Calculated properties

## Ti3P (Pm-3n)
PBEsol+DMFT results
electronic heat capacity coefficient: 17.316 mJ/(mol K²)

## Ni2Nb(001) surface (I4/mmm), 7.8 Å thick layer
PBEsol+DMFT results
electronic heat capacity coefficient: 10.362 mJ/(mol K²)

## RhCo2Y6 (C2/m)
r2SCAN results
E_hull: 58 meV atom⁻¹
cohesive energy per atom: 4.63 eV atom⁻¹
electronic DOS g(EF): 0.71 per eV per atom
γ_band: 15.03 mJ/(mol K²)
mass per unit volume: 5.81 g/cc

## ordered YGa0.5Al0.5 (Fm-3m)
r2SCAN results
E_hull: 98 meV atom⁻¹
cohesive energy per atom: 4.20 eV atom⁻¹
electronic DOS g(EF): 0.37 per eV per atom
γ_band: 1.72 mJ/(mol K²)
mass per unit volume: 4.94 g/cc

## Sc3GeN (Cmcm)
r2SCAN results
E_hull: 69 meV atom⁻¹
cohesive energy per atom: 5.45 eV atom⁻¹
electronic DOS g(EF): 0.62 per eV per atom
γ_band: 7.30 mJ/(mol K²)
mass per unit volume: 4.40 g/cc

## GdNbO4 (P2/c)
r2SCAN results
lattice vibrational entropy at 50 K: 7.2 J/(mol K)
lattice vibrational entropy at 100 K: 28.2 J/(mol K)
lattice vibrational entropy at 200 K: 76.8 J/(mol K)
lattice vibrational entropy at 298 K: 118.2 J/(mol K)
lattice vibrational entropy at 600 K: 207.6 J/(mol K)
lattice vibrational entropy at 1000 K: 280.2 J/(mol K)

## KGdP2O7·2H2O (P2_1/c)
r2SCAN results
constant-volume heat capacity at 50 K: 58 J/(mol K)
constant-volume heat capacity at 100 K: 122 J/(mol K)
constant-volume heat capacity at 200 K: 206 J/(mol K)
constant-volume heat capacity at 298 K: 257 J/(mol K)
constant-volume heat capacity at 600 K: 335 J/(mol K)
constant-volume heat capacity at 1000 K: 371 J/(mol K)

## Cu4Yb3Ge4 (Immm)
r2SCAN results
E_hull: 6 meV atom⁻¹
cohesive energy per atom: 3.93 eV atom⁻¹
electronic DOS g(EF): 1.28 per eV per atom
γ_band: 33.1 mJ/(mol K²)
mass per unit volume: 9.24 g/cc
spin-orbit-corrected formation energy per atom: -0.575 eV atom⁻¹

## La3Au3Bi4 (I-43d)
r²SCAN+rVV10 results
constant-volume heat capacity at 50 K: 152 J/(mol K)
constant-volume heat capacity at 100 K: 217 J/(mol K)
constant-volume heat capacity at 200 K: 241 J/(mol K)
constant-volume heat capacity at 298 K: 245 J/(mol K)
constant-volume heat capacity at 600 K: 248 J/(mol K)
constant-volume heat capacity at 1000 K: 249 J/(mol K)

## ZnSiF6 (R-3)
r2SCAN results
lattice vibrational entropy at 50 K: 9.6 J/(mol K)
lattice vibrational entropy at 100 K: 38.4 J/(mol K)
lattice vibrational entropy at 200 K: 100.8 J/(mol K)
lattice vibrational entropy at 298 K: 155.2 J/(mol K)
lattice vibrational entropy at 600 K: 273.6 J/(mol K)
lattice vibrational entropy at 1000 K: 370.4 J/(mol K)

## NpTl4F10 (C2/m)
r2SCAN results
E_hull: 105 meV atom⁻¹
cohesive energy per atom: 4.01 eV atom⁻¹
electronic DOS g(EF): 0.10 per eV per atom
γ_band: 3.6 mJ/(mol K²)
mass per unit volume: 7.82 g/cc
spin-orbit-corrected formation energy per atom: -2.532 eV atom⁻¹

## RuSrBa2O6 (I4/m), (001) plane strained biaxially by -1.5%
PBEsol+DMFT results
remark: not the ground state
electronic heat capacity coefficient: 73.59 mJ/(mol K²)

## In3NiMg3Ge2 (P-62m)
r2SCAN results
E_hull: 107 meV atom⁻¹
cohesive energy per atom: 2.88 eV atom⁻¹
electronic DOS g(EF): 0.18 per eV per atom
γ_band: 3.78 mJ/(mol K²)
mass per unit volume: 5.81 g/cc

## ZrFe2Sr3O9 (P-3m1)
r²SCAN+U results
E_hull: 29 meV atom⁻¹
electronic DOS g(EF): 0.06 per eV per atom
γ_band: 2.0 mJ/(mol K²)
mass per unit volume: 5.50 g/cc

## quadruple perovskite Ru4Cu3NaO12
r²SCAN+U results
E_hull: 5 meV atom⁻¹
electronic DOS g(EF): 0.26 per eV per atom
γ_band: 12.0 mJ/(mol K²)
mass per unit volume: 6.65 g/cc

## AgCs2Cl3 (Pnma)
r²SCAN+rVV10 results
lattice vibrational entropy at 50 K: 64.8 J/(mol K)
lattice vibrational entropy at 100 K: 138.6 J/(mol K)
lattice vibrational entropy at 200 K: 231.6 J/(mol K)
lattice vibrational entropy at 298 K: 289.2 J/(mol K)
lattice vibrational entropy at 600 K: 392.4 J/(mol K)
lattice vibrational entropy at 1000 K: 468.6 J/(mol K)

## SnAg2K3Cl9 (P-3m1)
r²SCAN+rVV10 results
E_hull: 70 meV atom⁻¹
cohesive energy per atom: 3.12 eV atom⁻¹
electronic DOS g(EF): 0.03 per eV per atom
γ_band: 1.1 mJ/(mol K²)
mass per unit volume: 3.10 g/cc
spin-orbit-corrected formation energy per atom: -1.489 eV atom⁻¹

## NiCuCoAl (Pmmm)
PBEsol+DMFT results
electronic heat capacity coefficient: 15.964 mJ/(mol K²)

## Pt2Mo (Immm), (010) plane strained biaxially by -1%
PBEsol+DMFT results
electronic heat capacity coefficient: 4.614 mJ/(mol K²)

## Al2Cu3Ti (P6_3/mmc)
r2SCAN results
E_hull: 43 meV atom⁻¹
cohesive energy per atom: 4.20 eV atom⁻¹
electronic DOS g(EF): 0.50 per eV per atom
γ_band: 7.14 mJ/(mol K²)
mass per unit volume: 6.00 g/cc

## Ti3Zr3Ge2P (P-62m)
r2SCAN results
E_hull: 0.0 meV atom⁻¹
cohesive energy per atom: 5.71 eV atom⁻¹
electronic DOS g(EF): 0.25 per eV per atom
γ_band: 5.22 mJ/(mol K²)
mass per unit volume: 6.25 g/cc

## Al3ZnNi4 (P4/mmm)
r2SCAN results
E_hull: 1 meV atom⁻¹
cohesive energy per atom: 4.43 eV atom⁻¹
electronic DOS g(EF): 0.44 per eV per atom
γ_band: 8.32 mJ/(mol K²)
mass per unit volume: 6.76 g/cc

## Pt6PdFe2 (C2/m)
r2SCAN results
E_hull: 37 meV atom⁻¹
cohesive energy per atom: 5.51 eV atom⁻¹
electronic DOS g(EF): 0.72 per eV per atom
γ_band: 15.30 mJ/(mol K²)
mass per unit volume: 17.41 g/cc
spin-orbit-corrected formation energy per atom: -0.217 eV atom⁻¹

## GaV3C2 (P6_3/mmc)
PBEsol+DMFT at 600 K with a fixed double counting results
magnetic-ion contribution to the states at the poorer edge of the DMFT gap (0 if there is no gap or a wide band sets it): 0.00 %
electronic heat capacity coefficient by DMFT: 9.6 mJ/(mol K²)